Computed values

- HfV2C [P4/nmm], double counting: fixed, bands: pbesol, kelvin: 600: PBEsol+DMFT at 600 K with a fixed double counting, paramagnetic gap in the paramagnetic DMFT spectral function 0.0 eV, effective mass enhancement from dynamical mean-field theory 1.35, electronic specific heat coefficient γ per formula unit from dynamical mean-field theory 12.2 mJ/(mol K²), largest long-lived local moment of the paramagnet along a single axis from dynamical mean-field theory 0.42 μB, maximum instantaneous local moment along a single axis (DMFT) 1.92 μB
- Hf₂ON₂ [I4/mmm, no. 139], neutral vacancy on the O sublattice (VO), O-rich: r²SCAN ΔEf without atomic relaxation 6.81 eV, total moment difference (final − initial) 0.0 μB
- PaV(PO4)2 [P-3m1]: r²SCAN+U electron effective mass mn* (density of states) 9.9 mₑ, Nc at 300 K 7.8e+20 per cm³, gap to the next-higher conduction band in the same spin channel 0.23 eV, hole density-of-states effective mass 30 mₑ, effective valence band density of states (300 K) 4.2e+21 per cm³, separation of the two highest valence bands in the VBM spin channel 0.11 eV
- HAsO₃ [P2₁/c, no. 14]: HSE06 calculated minimum direct energy gap 5.52 eV, calculated density 2.72 g/cm^3, E_compound − E_competing phases 50 meV atom⁻¹
- zirconium titanium gallium silicide (Zr₃Ti₃Ga₂Si) [P-62m, no. 189]: r²SCAN relative change in magnetic moment per unit volumetric strain, (dM/M)/(dV/V) 8.22, bulk modulus under hydrostatic loading 126 GPa
- ordered Mg₀.₂₅Zn₀.₇₅S [Pm, no. 6], (001)-oriented surface, outermost layer ZnS, subsurface ZnS and MgS, from the bulk band edges: r²SCAN surface IP 6.45 eV
- chalcopyrite AgFeSe₂ [I-42d, no. 122], on the r2SCAN structure: HISS calculated E_gap 2.06 eV; vs lab value: band gap 0.23 eV (chalcopyrite)
- Cs₄FeSbCl₁₂ [P4/mmm, no. 123]: r²SCAN+U+rVV10 hull distance 0.0 meV atom⁻¹, calculated density 3.54 g/cm^3, formation energy per atom including spin-orbit coupling -1.641 eV per atom
- calcium silver antimonide (CaAgSb) [P6₃mc, no. 186]: r²SCAN and r²SCAN+rVV10 (remark: signs depend on the cell's orientation) ionic Pockels coefficient r13 -3.67 pm/V, ionic Pockels coefficient r51 -0.85 pm/V, ionic Pockels coefficient r33 -1.32 pm/V
- V-Mn-Ru-Al compound VMnRuAl [P4mm, no. 99]: r²SCAN average interband ε₂ between 800 and 2500 nm 22
- cesium chromium oxide (Cs₆Cr₂O₇) [P2₁/c, no. 14]: HSE06 calculated minimum direct energy gap 3.42 eV
- nickel indium germanide (NiInGe) [F-43m, no. 216]: r²SCAN net magnetic moment μ 0.00 μ_B/atom
- yttrium cobalt fluoride (YCoF₅) [C2/c, no. 15], at 300 K: r²SCAN+U κph 2.9 W m⁻¹ K⁻¹, lattice thermal conductivity without isotope scattering 2.9 W m⁻¹ K⁻¹, lattice thermal conductivity including grain-boundary scattering (100 nm grains) 2.6 W m⁻¹ K⁻¹, phonon thermal diffusivity 1.2 mm²/s, volumetric heat capacity at constant volume 2.44 MJ/(m³ K), heat-capacity-weighted anharmonic linewidth-to-frequency ratio in percent 5.8
- niobium iron palladium antimonide (Nb₈Fe₂PdSb₄) [C2, no. 5], Mo-for-Nb substitution (MoNb), 1 in 16: HSE06 (remark: doubtful: the cell isn't fully relaxed) density of states within about 0.4 eV of the Fermi energy 0.412 states/eV per atom
- NaTlS3 [Cmc21]: r²SCAN+rVV10 minimum interband spacing to the next-higher band over near-edge electron states 0.76 eV, lightest principal electron mass 0.28 mₑ, largest principal value of the conduction-band effective mass tensor 2.90 mₑ, magnitude of the exchange splitting of the conduction band edge 0.00 eV, splitting between the lowest and next conduction bands at the conduction band minimum 0.92 eV, minimum splitting between the top two valence bands near the VBM 0.02 eV
- Ru-Rh-Pt compound RuRh₄Pt₇ [P-3m1, no. 164]: r²SCAN net magnetic moment μ 0.00 μ_B/atom
- TmCu₃I₃Br₃ [P-31m, no. 162]: r²SCAN (remark: 4f moments left out) net magnetic moment μ 0.00 μ_B/atom
- Y-Rh-Bi compound Y₆Rh₂Bi [Immm, no. 71]: r²SCAN ωp 1.53 eV, root mean square (RMS) electron velocity on the Fermi surface 1.83 ×10⁵ m/s, ρ0 × λ 44.4 ×10⁻¹⁶ Ω m², smallest principal plasma frequency 1.50 eV, Drude plasma energy (maximum over directions) 1.59 eV, resistivity–mean free path product along the best axis 40.0 ×10⁻¹⁶ Ω m²
- silver mercury gallium selenide (AgHg₂GaSe₄) [I-42m, no. 121], Bi-for-Hg substitution (BiHg), 1 in 8: HSE06 calculated width of the largest electronic gap close to EF 0.854 eV, calculated E_gap (HOMO-LUMO) 0.000 eV
- Y-Ir-Ga-Sn compound Y₂Ir₄Ga₃Sn [P-4m2, no. 115]: r²SCAN Vzz at the Y nucleus 2.17 ×10²¹ V/m², Y quadrupolar asymmetry parameter ηQ 0.11, Vzz at the Sn nucleus -4.81 ×10²¹ V/m², Sn quadrupolar asymmetry parameter ηQ 0.00
- KNbO₃–BaₓSr₁₋ₓTiO₃ (x = 0.5) heterointerface, pseudomorphic on Ba₀.₅Sr₀.₅TiO₃(001): a dielectric-dependent hybrid + spin-orbit coupling ΔEv (first layer relative to the second layer) -0.182 eV, calculated band gap of the first layer 2.939 eV, calculated band gap of the second layer 3.286 eV
- amorphous O₆₀Y₄₀, C in an interstitial position (Cᵢ), mean over sites: HSE06 (remark: this method missed its lab check; a learned potential made the glass) ε_vert(+1→+2) − E_VBM 2.25 eV, vertical trap depth below the conduction band edge for q = +1 → +2 2.91 eV, ε_vert(0→+1) − E_VBM 1.66 eV, vertical trap depth below the conduction band edge for q = 0 → +1 3.50 eV, ε_vert(0→-1) − E_VBM 4.58 eV, vertical trap depth below the conduction band edge for q = 0 → -1 0.59 eV
- strontium zinc fluoride (SrZn₂F₇) [Cmmm, no. 65]: HSE06 largest sphere-integrated F moment magnitude 0.27 μB, largest sphere-integrated Zn moment magnitude 0.12 μB
- Ta-V-Mo compound Ta₁₀VMo [I4/mmm, no. 139]: MS2 calculated E_gap 0.00 eV